Calculated properties

tetragonal Nb$_2$V$_5$CrBeB$_4$ (102) surface (P4/mcc), without spin polarization by r2SCAN meta-GGA → surface formation energy 3.4 J/m2
rhombohedral FrKCl$_2$ (11$\bar{2}$0) surface (R$\bar{3}$m), slab thickness = 11.7 Å by PBEsol+SOC → calculated min. direct gap 3.968 eV
tetragonal InCrSbO$_6$ (P4$_2$nm) by r²SCAN+U and HSE06 → maximum thickness-shear electromechanical coupling coefficient k² 2.5 %, maximum effective transverse piezoelectric stress constant of a clamped thin film 0.93 C m⁻², energy-harvesting figure of merit FOM_max 3.7 GPa
triclinic Zr$_7$O$_{11}$N$_2$ (P1) by r2SCAN meta-GGA (remark: signs depend on the cell's orientation) → r$_{33}$^el -0.56 pm/V, r$_{23}$^el 0.15 pm/V, r$_{13}$^el 0.19 pm/V, r$_{51}$^el 0.19 pm/V, r$_{11}$^el 0.08 pm/V, r$_{42}$^el 0.15 pm/V
monoclinic Ge$_2$SbO$_6$ (C2/c) by r2SCAN meta-GGA → C$_{46}$ -8.9 GPa
triclinic Mn$_2$F$_7$ (P$\bar{1}$) by r²SCAN+U+rVV10 → energy above the convex hull 91 meV/atom, density ρ 3.40 g cm⁻³
Mg (0001)/anti-CdI2-type Nb$_2$C (0001) stack by r²SCAN+rVV10 → work of interfacial separation per unit area 2.98 J/m2, adhesion work (no more than twice the surface energy of the metal) 1.33 J/m2, contact angle (CA) 0 °, interface distance d$_{int}$ 2.46 Å
BaScTe3 (C2/m) by r²SCAN+rVV10 shifted to the HSE06 gap → calculated offset of the absorption onset above the band gap 0.30 eV, E$_{onset}$ (direct absorption, α = 10/μm) 1.94 eV, direct contribution to the absorption coefficient at 589 nm 17 per μm, ideal solar conversion efficiency of a 0.5 micron thick PV cell without phonon-assisted absorption 22.2 %
cubic Sr$_6$ZrO$_8$ (Fm$\bar{3}$m), +4.5% axial strain in the [111] direction by r2SCAN meta-GGA → lattice parameter along the a axis 10.23 Å, density ρ 4.624 g cm⁻³, mean nearest-neighbour distance 2.362 Å, d$_{min}$(Sr–first shell) 2.541 Å, d$_{max}$ from Sr to its first coordination shell 2.620 Å, avg. transverse strain ε$_T$ -0.973 %
cubic Ti$_3$Sn (Pm$\bar{3}$m), -0.8% isotropic strain within the (001) plane by DFT (PBEsol) → lowest optical-branch frequency at the BZ center (negative for an imaginary mode) 157.6 cm^-1
monoclinic Mg$_3$Si$_4$O$_{10}$(O$_2$) (Cc) by r²SCAN+rVV10 → calculated VBM–CBM gap 3.8 eV
orthorhombic Pd$_3$Sb$_2$ (Ibam) by r2SCAN meta-GGA → mean density of states in a window of roughly ±0.2 eV centred on E$_F$ 0.390 states/eV per atom
triclinic C$_{12}$H$_9$ClN$_4$OS (P$\bar{1}$) by r²SCAN+rVV10 shifted to the HSE06 gap → n(0) 1.88, ε$_∞$ 3.53, RI at 589 nm 1.95, Δn (long-wavelength limit) 0.547, birefringence (λ = 589 nm) 0.637, V$_d$ 15
C6H5O3PSn (Cc) by r²SCAN+rVV10 → main component V$_{zz}$ of the EFG tensor at Sn -25.2 ×10²¹ V/m², Sn quadrupolar asymmetry parameter η$_Q$ 0.25, main component V$_{zz}$ of the EFG tensor at P -1.86 ×10²¹ V/m², P quadrupolar asymmetry parameter η$_Q$ 0.25
CaAlSiO4(OH) (P212121) by r2SCAN meta-GGA → position of the strongest Raman peak 2694 cm^-1, integrated intensity of the strongest Raman line as a percentage of the total 32, Raman efficiency dS/dΩ of the most intense line 41 ×10⁻⁹ per cm per sr, spectrally integrated Raman efficiency (all bands) 130 ×10⁻⁹ per cm per sr, mean ε$_∞$ 2.99
hexagonal Mn$_2$CSb (P6$_3$/mmc), at the lattice parameters of Nb$_2$CSb by DFT (PBEsol) (remark: without LO-TO splitting) → highest optical phonon frequency at Γ 459 cm^-1